{"formula": "CsCa(CO3)F", "sg": "P-62m", "xc": "r2SCAN", "ε(0)": 6.6}
{"formula": "Cu₂MgSnTe₄ (copper magnesium tin telluride)", "sg": "No. 121", "xc": "r²SCAN and r²SCAN+rVV10", "ε(0)": 13.5}
{"formula": "TlSrBr₃ (thallium strontium bromide)", "sg": "No. 161", "xc": "PBEsol", "ε(0)": 9.0}
{"formula": "Na₂HfSO₆", "sg": "No. 148", "xc": "PBEsol", "ε(0)": 24.8}
{"formula": "NaLiTe (sodium lithium telluride)", "sg": "No. 129", "xc": "PBEsol", "ε(0)": 10.7}
{"formula": "GeSe", "sg": "No. 186", "xc": "HSEsol", "ε(0)": 7.9}
{"formula": "HfSnSe3", "sg": "Pnma", "xc": "r²SCAN and r²SCAN+rVV10", "ε(0)": 21.0}
{"formula": "Na₃Sn₂ClF₆", "sg": "No. 167", "xc": "r2SCAN", "ε(0)": 10.9}